We ran r2SCAN+rVV10 on P42/mnm IrO2(100) on F-43m AlP(110) (remark: this method failed a lab check: work of separation) and found that its work per unit area to separate the interface into two free surfaces is 2.96 J m-2.
When Si$_\text{Ga}$ in GaVO$_{4}$ [#12] is calculated with r2SCAN with HSE06 band edges (remark: further charges may be stable), the unpaired-electron count n$_{unp}$ at a net charge of +1 is 0.00 and the unpaired-electron count n$_{unp}$ at a net charge of 0 is 1.
When MgFeRh$_{2}$C [#123] is calculated with r2SCAN, the bare plasma frequency ω$_{pl}$ is 2.45 eV, the rms band velocity at the Fermi level is 1.78 ×10⁵ m/s, the ρλ is 17.5 ×10⁻¹⁶ Ω m², the lowest free-carrier plasma energy is 2.10 eV, the maximum Drude plasma frequency is 3.02 eV and the ρλ along the most favorable axis is 11.1 ×10⁻¹⁶ Ω m².
When Ba$_{2}$AlNbO$_{6}$ [#225] (ε$_{biax}$ = -1% in the (111) plane) is calculated with SevenNet-l3i5+D3(BJ) (machine-learned potential), the cell volume per atom is 12.7 A^3/atom.
When a sheet of RhSbSe4 [C2/m] (2 layers) is calculated with N12, the surface IP is 5.24 eV.
When cubic Pd$_{13}$Te$_{3}$(110) deposited on cubic CdSe(110) is calculated with r2SCAN+rVV10 with HSE06 band edges (remark: this method failed a lab check: a barrier's change between two metals on one substrate), the electron injection barrier is 0.06 eV and the hole injection barrier is 1.34 eV.
We ran r2SCAN on Mg2Ni3Zn [R-3m] and found that its shortest Ni–Zn distance is 2.40 Å and its shortest Mg–Ni distance is 2.82 Å.
We ran r2SCAN+rVV10 on C$_\text{O}$ (site 1 of 2) in orthorhombic perovskite LaGaO$_{3}$ (substituted fraction x = 1/24) and found that its calculated E$_{LUMO}$ − E$_{HOMO}$ is 1.477 eV.
We ran r2SCAN+rVV10 on Rb$_{2}$AuCdO [#11] and found that its 400–700 nm absorption cross section per volume of a sphere in water in the small-particle limit is 22 μm²/μm³ and its 700–1350 nm absorption cross section per volume of a sphere in water in the small-particle limit is 6.7 μm²/μm³.
We ran r2SCAN+U on NiCoCrO$_{4}$ [#76] and found that its density of states effective mass for electrons is 1.9 m0, its effective density of states at the conduction band edge at 300 K is 6.5e+19 cm⁻³, its energy separation to the next conduction band of the same spin is 0.00 eV, its separation between the spin-up and spin-down conduction band minima is 0.38 eV, its hole effective mass is 6.2 m0 and its density of states effective mass of holes is 6.9 m0.
We ran r2SCAN with HSE06 band edges on Li$_\text{Mg}$ in Ba$_{4}$MgSi$_{2}$N$_{6}$ [#70] (in the growth limit that most favours this defect) and found that its defect formation energy E^f for a mid-gap Fermi level is 0.48 eV.
We ran r2SCAN with HSE06 band edges on a film of Ca$_{2}$In on 4H-SiC(000$\bar{1}$) (remark: this method failed its lab check) and found that its electron injection barrier is 2.58 eV and its hole injection barrier is 0.56 eV.
When YSc2Ga9 [P4/mmm] is calculated with r2SCAN, the 400–700 nm absorption cross section per volume of a sphere in water in the small-particle limit is 9.6 μm²/μm³ and the 700–1350 nm absorption cross section per volume of a sphere in water in the small-particle limit is 3.8 μm²/μm³.
When Y4SiCBi [Cmcm] is calculated with r2SCAN, the N(E$_{F}$) with SOC is 0.55 per eV per atom.
When CuAlTeO$_{6}$ (110) [#102] (terminated by 3 O, with Cu$_{2}$Al$_{2}$Te$_{2}$O$_{6}$ beneath) is calculated with r2SCAN, the outward relaxation of surface O atoms relative to the slab center is 0.07 Å.
When CaPtO$_{3}$ [#148] is calculated with r2SCAN, the magnitude of the O quadrupole coupling constant is 8.20 MHz and the highest NQR transition frequency for O is 2.31 MHz.
When La$_{2}$Rh$_{3}$Cu (10$\bar{1}$1) [#166] is calculated with r2SCAN, the E$_{vac}$ − E$_{F}$ is 2.92 eV.
We ran HSE06 on NaVCl$_{4}$ [#15] and found that its largest sphere-integrated V moment magnitude is 1.74 μB.
We ran r2SCAN on BaNi2Sn2 [C2/m] and found that its CIE 1976 lightness is 73, its CIELAB a* (+ red, − green) is 2, its b* value is 13 and its CIELAB chroma C* is 13.
When SrHfO$_{3}$ [#63] is calculated with DD-PBE0, the calculated largest E$_{g}$ near the Fermi energy is 6.204 eV and the calculated E$_{LUMO}$ − E$_{HOMO}$ is 6.204 eV. Experiment gives SrHfO3 (cubic perovskite, Pm-3m) a band gap of 6.1 eV.
We ran r2SCAN+rVV10 on MoO2Cl2·H2O [Pmn21] (remark: without LO-TO splitting) and found that its maximum zone-center phonon frequency (no LO-TO splitting) is 3716 cm^-1.
We ran r2SCAN+D3(BJ)-ATM on Al5N2As3 [I-4m2] (on the lattice of Ga5N2As3) and found that its calculated band gap E$_{g}$ is 1.53 eV.
We ran r2SCAN+rVV10 with HSE06 band edges on Va$_\text{Mg}$ in AgMg$_{2}$InSe$_{4}$ [#121] (remark: further charges may be stable) and found that its double acceptor level (-2/-1) above E$_{v}$ is 1.28 eV and its double acceptor level (-2/-1) below E$_{c}$ is 0.93 eV.
We ran r2SCAN+rVV10 on La$_{6}$BiSb$_{5}$ [#12] and found that its number of electrons in occupied 5d states per La atom is 1.9, its number of electrons in occupied 4f states per La atom is 0.2, its La 4f-band center vs. E$_{F}$ (occupied states) is -1.15 eV, its number of electrons in occupied 6s states per Bi atom is 1.6, its Bi 6s-band center vs. E$_{F}$ (occupied states) is -10.12 eV and its number of electrons in occupied 6p states per Bi atom is 3.7.
When chalcopyrite ZnGeP2 [I-42d] is calculated with PBE (remark: the highest polar mode's), the TO phonon wavenumber at the Brillouin zone centre is 373 cm^-1.
We ran r2SCAN on Ba$_{4}$Pt$_{3}$Ga [#25] and found that its CIE 1976 lightness is 72, its CIELAB a* (+ red, − green) is 2, its b* value is 1 and its CIELAB chroma C* is 2.
When NbSbO$_{4}$ [#52] is calculated with r2SCAN, the electron effective mass m* is 1.90 m0.
We ran r2SCAN on Nb$_{4}$VRu$_{5}$ [#123] and found that its main component V$_{zz}$ of the EFG tensor at V is 0.83 ×10²¹ V/m², its EFG asymmetry (V) is 0.00, its magnitude of the V quadrupole coupling constant is 1.04 MHz and its highest NQR transition frequency for V is 0.224 MHz.
When CaLa$_{2}$Ir [#166] is calculated with r2SCAN, the 400–700 nm absorption cross section per volume of a sphere in water in the small-particle limit is 28 μm²/μm³ and the 700–1350 nm absorption cross section per volume of a sphere in water in the small-particle limit is 7.6 μm²/μm³.
When Y2RhPtSi4 [Amm2] is calculated with r2SCAN, the ε$_{2}$^inter(0.5 eV) is 42, the ε$_{2}$^inter(0.75 eV) is 38, the ε$_{2}$^inter(1 eV) is 25, the ε$_{2}$^inter(1.25 eV) is 19, the ε$_{2}$^inter(1.5 eV) is 17 and the ε$_{2}$^inter(2 eV) is 13.
When Cd$_{3}$SeTe$_{2}$ [#25] is calculated with PBEsol, the lowest zone-center optical phonon frequency (negative if imaginary) is 26.06 cm^-1, the lattice thermal conductivity (κ$_{xx}$ + κ$_{yy}$ + κ$_{zz}$)/3 at 300 K is 3.809 W/mK and the Tr(κ$_{L}$)/3 at 300 K with zero isotopic mass variance is 3.842 W/mK.
When KZnRuCl6 [P312] is calculated with r2SCAN+rVV10, the heat of formation is -1.34 eV atom⁻¹.